GdPd₂P₂ (space group I4/mmm, tetragonal) by PET-OMat-S (machine-learned potential) => unit cell volume (10 atoms) 168.1 Å³
Ra₂AmSnO₆ (space group Fm3̄m, cubic) by r²SCAN => conventional cell volume 638.4 Å³, number of atoms in the cell 40
Y2IrH2 (space group I4/mmm) by PBEsol => conventional cell volume 145.1 Å³, number of atoms in the cell 10
NbTi₂MoN₄ (space group P4/mmm, tetragonal) by PBEsol => unit-cell volume (8 atoms) 78.25 Å³
TiNbSi₄ (space group P2₁/m, monoclinic) by r²SCAN => conventional cell volume 174.8 Å³, number of atoms in the cell 12
Zn₂SSe (space group R3̄m, rhombohedral) by PET-OMat-S (machine-learned potential) => conventional cell volume (hexagonal axes) 215.9 Å³, number of formula units Z 3
NbRuP (space group Pnma, orthorhombic) by r²SCAN => unit cell volume (Z = 4) 169.1 Å³, volume per atom 14.09 Å³
NiF₄ (space group C2/m, monoclinic) by r2SCAN+U+rVV10 => unit-cell volume 216.8 Å³, number of formula units Z 4
BaYSb (space group I4/mmm, tetragonal) by PET-MAD-S 1.6 (machine-learned potential) => unit cell volume 431.7 Å³, number of formula units Z 4, volume per atom 35.97 Å³
α-Ti (space group P63/mmc) by LAK => volume of the unit cell (2 atoms) 36.02 Å³
Hf₂N (space group P4₂/mnm, tetragonal) by r²SCAN => volume of the conventional unit cell (6 atoms) 92.17 Å³
Sr2Ca2SO3 (space group Imm2) by PBEsol => volume of the conventional unit cell 286.8 Å³, number of atoms in the cell 16
monoclinic InVO4 (space group C2/m) by r2SCAN+rVV10 => conventional cell volume (48 atoms) 657.1 Å³
SnGeSSe (space group R3m) by SCAN => volume of the conventional unit cell (hexagonal axes) 292.6 Å³, number of formula units Z 3
Sr₄Cu₄Sb₃As (space group I4mm, tetragonal) by PBEsol => cell volume 574.3 Å³, number of formula units Z 2
SrInGaS₄ (space group I222, orthorhombic) by PBEsol+D3(BJ) => unit cell volume (Z = 2) 323.5 Å³
MgCdZnO₃ (space group R3m, rhombohedral) by PBEsol => unit cell volume (hexagonal axes, Z = 3) 237.1 Å³
Ir₃In (space group Pm3̄m, cubic) by rev-vdW-DF2 => volume of the conventional unit cell 62.74 Å³, number of formula units Z 1
Sb2AlP3 (space group P3m1) by PET-OMat-S (machine-learned potential) => unit cell volume 176.4 Å³, number of atoms in the cell 6
Ti₃Mo₃C₂N₄ (space group P3̄m1, trigonal) by r2SCAN+D3(BJ)-ATM => cell volume 121.1 Å³, number of atoms in the cell 12
Sb₄BO₆(BO₃) (space group P2₁, monoclinic) by HSE06 => volume of the unit cell 684.0 Å³, number of formula units Z 2
Zr3In (space group P63/mmc) by PET-OMAD-S (machine-learned potential) => unit cell volume 172.7 Å³, number of formula units Z 2, volume per atom 21.59 Å³
CaNi3ZnAl (space group P2/m) by OFR2 => unit cell volume (6 atoms) 87.36 Å³
Ga₃NSb₂ (space group I4̄m2, tetragonal) by PET-OMat-S (machine-learned potential) => unit cell volume 273.0 Å³, number of formula units Z 2